Calculated properties

## tetragonal K2NaMgH5 in No. 129
r2SCAN meta-GGA results
volume of the conventional unit cell: 295.4 Å³
number of formula units Z: 2

## orthorhombic Cs2CeO3 in No. 36
HSE06+D3 results
conventional cell volume: 548.2 Å³
number of formula units Z: 4

## orthorhombic Tl2Ga2SeTe3 in No. 42
DFT-LDA results
volume of the conventional unit cell: 895.6 Å³
number of formula units Z: 4

## tetragonal Sc4MgPd3 in No. 123
r2SCAN meta-GGA results
unit cell volume: 150.2 Å³
number of atoms in the cell: 8